First-principles data

r2SCAN+rVV10 predicts that CdCo2F6 [Immm] has a largest local moment of 2.67 μ_B, a saturation magnetic polarisation J_s of 0.00 T and an energy by which FM order is favored over the best competing order of -13 meV per magnetic atom.